Calculated properties

MgHf2C [R-3m] by DFT (PBEsol) => unit cell volume (hexagonal axes) 211.7 Å³, number of formula units Z 3
Cs2TlGa3F12 [R-3m] by r2SCAN meta-GGA => conventional cell volume (hexagonal axes) 890.5 Å³, number of formula units Z 3